DFT results

According to r2SCAN, Mg3Sb2O8 (R-3m) has a unit-cell volume (hexagonal axes) of 465.3 Å³ and a number of formula units Z of 3.
At the r2SCAN level, Co2Si-type Ni2Ge shows a unit cell volume (12 atoms) of 138.6 Å³.
According to r²SCAN+U, AlCeCaO4 (I4mm) has a cell volume (Z = 2) of 166.6 Å³ and a volume per atom of 11.90 Å³.
At the r²SCANh level, Zn8Cu15TlGe8S32 (P-4) shows a unit-cell volume of 1216 Å³ and a number of formula units Z of 1.
At the PBEsol level, Al2Zn3Ge3N8 (Cmm2) shows a conventional cell volume (Z = 2) of 361.3 Å³.
According to PBE, BAlAsBi (P3m1) has a volume of the conventional unit cell (Z = 1) of 89.86 Å³ and a volume per atom of 22.46 Å³.
At the HSE06+D3(BJ) level, ZrHf3S2Se4Te2 (Cm) shows a cell volume V of 591.3 Å³, a number of formula units Z of 2 and a volume per atom of 24.64 Å³.
At the r2SCAN level, HfScB4 (P6/mmm) shows a conventional cell volume (6 atoms) of 59.76 Å³.
At the r²SCAN+rVV10 level, ordered MnIn0.5Ga0.5AlTe3Se (Pm) shows a unit cell volume of 422.9 Å³ and a number of atoms in the cell of 14.
At the r²SCAN+rVV10 level, HfSbSiSe6 (C2/m) shows a volume of the conventional unit cell of 968.8 Å³ and a number of formula units Z of 4.
According to LDA, RbVCl3 (P63/mmc) has a unit-cell volume of 222.8 Å³ and a number of atoms in the cell of 10.
According to r2SCAN, Ta4TiAlLa4TlO20 (P21) has a volume of the unit cell (Z = 2) of 839.5 Å³.
According to PET-OMat-S+D3(BJ) (machine-learned potential), SnHfS4 (P2/m) has a unit cell volume (6 atoms) of 133.2 Å³.
According to PBEsol, Zn2CaLi (F-43m) has a unit cell volume (Z = 4) of 293.5 Å³.
According to PBEsol, ordered Cs0.75Rb0.25AsO2 (Pm) has a volume of the conventional unit cell (16 atoms) of 345.3 Å³ and a volume per atom of 21.58 Å³.
According to r2SCAN, ZnCoPb2O2Se2 (P3m1) (remark: not the ground state) has a unit-cell volume (8 atoms) of 164.8 Å³.
According to r²SCANh, K2MgGe (Cmcm) has a unit cell volume (16 atoms) of 558.2 Å³.
At the BLYP level, Sr4PBr5 (C2/m) shows a cell volume of 794.3 Å³, a number of atoms in the cell of 20 and a volume per atom of 39.72 Å³.
According to PBE, MgZn3O4 (P3m1) has a cell volume V of 98.72 Å³, a number of formula units Z of 1 and a volume per atom of 12.34 Å³.
At the r2SCAN level, NbEu6O12 (R-3) shows a unit cell volume (hexagonal axes) of 809.4 Å³ and a number of formula units Z of 3.
At the PBEsol level, AlGaSb2 (P-4m2) shows a conventional cell volume of 115.8 Å³ and a number of formula units Z of 1.
According to r2SCAN, GeRu2O5 (Pmn21) has a unit cell volume of 820.8 Å³ and a number of formula units Z of 10.
At the r2SCAN level, ZnSnO2 (Pmmn) shows a conventional cell volume (8 atoms) of 113.8 Å³.
At the WC level, Li2Be2PBi (P4mm) shows a unit cell volume of 96.00 Å³ and a number of atoms in the cell of 6.